Computed values

- CaLa2PdPt2Sn3 in Amm2: r2SCAN meta-GGA reflectance dip wavelength 400 nm, reflectance at the dip 42 %
- Th6As2P3S in C2/m: r2SCAN+rVV10 reflectance dip wavelength 520 nm, reflectance at the dip 17 %
- Sr2Mg3Al in R-3m: r2SCAN meta-GGA reflectance dip wavelength 390 nm, reflectance at the dip 49 %
- Ba2NiPd in R3m: r2SCAN+rVV10 reflectance dip wavelength 510 nm, reflectance at the dip 42 %
- ZrMo in Imma: r2SCAN meta-GGA reflectance dip wavelength 400 nm, reflectance at the dip 55 %
- Ba2NiPt6Si in R-3m: r2SCAN meta-GGA reflectance dip wavelength 580 nm, reflectance at the dip 52 %
- Sr5CaAu6 in Immm: r2SCAN meta-GGA reflectance dip wavelength 480 nm, reflectance at the dip 20 %
- HfPd4Zn2Sn in P4/mmm: r2SCAN meta-GGA reflectance dip wavelength 610 nm, reflectance at the dip 43 %
- CaMnRhSi2 in I-4m2: r2SCAN meta-GGA reflectance dip wavelength 390 nm, reflectance at the dip 41 %
- LaScAu4 in P4/mmm: r2SCAN meta-GGA reflectance dip wavelength 580 nm, reflectance at the dip 43 %
- VFe2Co in F-43m: r2SCAN meta-GGA reflectance dip wavelength 440 nm, reflectance at the dip 55 %
- La4ScTe5 in R-3m: r2SCAN+rVV10 reflectance dip wavelength 480 nm, reflectance at the dip 12 %
- Sr2Au3Al4Sn in P-4m2: r2SCAN meta-GGA reflectance dip wavelength 410 nm, reflectance at the dip 49 %
- LaCuPb in P63/mmc: r2SCAN meta-GGA reflectance dip wavelength 410 nm, reflectance at the dip 40 %
- HfTi3Bi2As2 in P3m1: r2SCAN meta-GGA reflectance dip wavelength 610 nm, reflectance at the dip 47 %
- Ni2Sn3 in P63/mmc: r2SCAN meta-GGA reflectance dip wavelength 390 nm, reflectance at the dip 50 %
- Mn2CoRu in P4/mmm: r2SCAN meta-GGA reflectance dip wavelength 630 nm, reflectance at the dip 54 %
- CeOsSi in P4/nmm: r2SCAN meta-GGA reflectance dip wavelength 510 nm, reflectance at the dip 40 %
- Mn3NiRh4 in Pmmm: r2SCAN meta-GGA reflectance dip wavelength 690 nm, reflectance at the dip 60 %
- Mn2NbSi in Fm-3m: r2SCAN meta-GGA reflectance dip wavelength 630 nm, reflectance at the dip 46 %
- BaSrGaGe in Amm2: r2SCAN meta-GGA reflectance dip wavelength 450 nm, reflectance at the dip 40 %
- Hf4C2SbAs in P-6m2: r2SCAN meta-GGA reflectance dip wavelength 400 nm, reflectance at the dip 36 %
- V4Mn3Co in Pmmm: r2SCAN meta-GGA reflectance dip wavelength 580 nm, reflectance at the dip 51 %
- Y2Au2Zn in P4/mbm: r2SCAN meta-GGA reflectance dip wavelength 440 nm, reflectance at the dip 41 %